Calculated properties

With r2SCAN, we obtain for Sc5P3 (P63/mcm, #193) a plasma frequency ωp of 2.41 eV, a Fermi-surface rms average of vF of 2.44 ×10⁵ m/s, a resistivity–mean free path product (ρλ) of 22.8 ×10⁻¹⁶ Ω m², a smallest intraband plasma frequency of 2.09 eV, an ωp,max of 2.94 eV and a figure of merit ρλ along the optimal transport axis of 16.6 ×10⁻¹⁶ Ω m². Calculations on Ba4ZnBi5 (C2/m, #12) with optB88-vdW yield a heat of formation of -0.76 eV atom⁻¹. Calculations on Bi2Si2O7 (C2/m, #12) with MACE-MPA-0 (machine-learned potential) yield a frequency of the lowest Γ-point optical mode (negative values denote imaginary frequencies) of 59.19 cm^-1. Calculations on NbS (Pnma) with r2SCAN yield a g(EF) of 0.67 per eV per atom. With r2SCAN, we obtain for Ba2Cu4InGe3 (P-4m2) a magnitude of CQ(In) of 184 MHz and a frequency of the uppermost In NQR line of 30.6 MHz. Calculations on Y3NiGa3Si2 (P-62m) with HSE06 (remark: without LO-TO splitting) yield a highest-frequency Γ mode without LO–TO splitting of 327 cm^-1. With r2SCAN+rVV10, we obtain for Y4SnPSe2 (P2/m) a plasma frequency ωp of 3.60 eV, a Fermi-surface rms average of vF of 6.97 ×10⁵ m/s, a resistivity–mean free path product (ρλ) of 26.6 ×10⁻¹⁶ Ω m², a smallest intraband plasma frequency of 3.52 eV, an ωp,max of 3.69 eV and a figure of merit ρλ along the optimal transport axis of 25.5 ×10⁻¹⁶ Ω m². With BEEF-vdW, we obtain for AgIn2Sb (Cm, #8) (remark: doubtful) an average band velocity magnitude at EF of 7.391 10⁵ m/s. With vdW-DF-cx, we obtain for Ru3Sn7 (Im-3m, #229) a heat of formation of -0.21 eV atom⁻¹. With r2SCAN with the coupling to phonons, we obtain for Pd3S (Cmcm, #63) (spin-orbit: if heavy) a linear specific heat coefficient γel (r2SCAN, incl. any SOC correction) of 2.52 mJ/(mol K²). With HSE06, we obtain for C7H7BrSe (Pna21, #33) a calculated minimum direct energy gap of 3.95 eV and a calculated energy gap including spin-orbit interaction of 3.95 eV. In experiments on CeRu4P12 (Im-3), the band gap is 0.08 eV (filled skutterudite, NMR). With r2SCAN, we obtain for CeRu4P12 (Im-3, #204) a calculated minimum direct energy gap of 0.32 eV. Calculations on BiInO3 (Pna21, #33) with GW (G0W0 from r2SCAN) yield a calculated minimum direct energy gap of 4.53 eV, a quasiparticle renormalization factor Z at the VBM of 0.76, a QP renormalization factor Z_CBM of 0.81, a calculated energy gap including spin-orbit interaction of 4.01 eV and a calculated minimum vertical band gap in the presence of SOC of 4.09 eV. Calculations on La3PdO6 (R-3, #148) (at T = 600 K) with r2SCAN yield a lattice thermal conductivity along the a axis within a single 100 nm grain of 2.2 W/m·K, a grain-interior phonon thermal conductivity parallel to b at 100 nm grain size of 2.2 W/m·K and a κL along c in a single 100 nm grain of 1.7 W/m·K. With r2SCAN, we obtain for a B33 HfNi(021) slab (top layer Ni, then Ni) a work function of 4.19 eV. With r2SCAN+U, we obtain for Fe(H2PO4)3 (R-3c) a ΔE to next VB (same spin) of 0.00 eV. With r2SCAN with HSE06 band edges, we obtain for H_i in GeAt4O12 (P-1, #2) (μi fixed by the host's decomposition phases) a formation energy with the Fermi level at midgap of 0.10 eV. With r2SCAN, we obtain for Mg3CuZn2 (Cmcm, #63) a number of interstitial electrons per formula unit of 0.20. With r2SCAN, we obtain for EuCu4As2 (R-3m, #166) a g(EF) of 0.33 per eV per atom. With r2SCAN+rVV10, we obtain for C19H20INO3 (P1) an electric field gradient (EFG) Vzz at nitrogen nuclei of -5.02 ×10²¹ V/m², an electric field gradient asymmetry η at the nitrogen nucleus of 0.05, a magnitude of CQ(N) of 2.48 MHz, a frequency of the uppermost N NQR line of 1.89 MHz, an electric field gradient (EFG) Vzz at iodine nuclei of 8.61 ×10²¹ V/m² and an electric field gradient asymmetry η at the iodine nucleus of 0.41. With r2SCAN+rVV10, we obtain for BaSrTeS (R3m, #160) a B/G of 1.67, a longitudinal wave speed cL of 4.00 km s⁻¹, a transverse elastic wave velocity vt of 2.31 km s⁻¹, a Debye velocity of 2.56 km s⁻¹, a ΘD of 234 K and a minimum lattice contribution to the thermal conductivity of 0.45 W/m·K. Calculations on the (101) surface of NdRh2Si2 (I4/mmm) (ending in half a plane of Nd over Rh) with r2SCAN yield an E_surf of 1.94 J m⁻². With r2SCAN, we obtain for a FeB-type HfSi(001) slab (top layer HfSi, then HfSi) a surface relaxation Δz of the outer Si atoms (relative to the slab center, outward positive) of 0.03 Å and a surface relaxation Δz of the outer Hf atoms (relative to the slab center, outward positive) of -0.16 Å. Calculations on La on Si's site in 3C-SiC (F-43m) with r2SCAN with HSE06 band edges yield a number of unpaired spins in charge state +2 of 1, a number of unpaired spins in charge state +1 of 0.00, a number of unpaired spins in charge state 0 of 1 and a number of unpaired spins in charge state -1 of 0.00.